DFT results

| Compound | Space group | experimental value | Theory | E_f [eV per atom] |
|---|---|---|---|---|
| Y3Cu3Sb4 | I-43d | - | r²SCAN | -0.83 |
| barium rhodium iridium nitride (Ba2RhIrN2) | No. 12 | - | r²SCAN+rVV10 | -0.65 |
| Y2HfS5 | Pnma | - | r²SCAN | -2.17 |
| PdNiGe2 | Pmn21 | - | PET-OMat-S (machine-learned potential) | -0.33 |
| Ac2NiPo6 | No. 38 | - | r²SCAN+rVV10 | -0.86 |
| Bi2O3 | Fd-3m | Bi2O3 (monoclinic, P21/c): formation enthalpy = -574 kJ/mol (298 K) | r²SCAN+rVV10 | -1.30 |
| Ta2WRuOs4B2 | No. 127 | - | PBE | -0.34 |
| luzonite AlGa3As4 | No. 215 | - | PBEsol | -0.34 |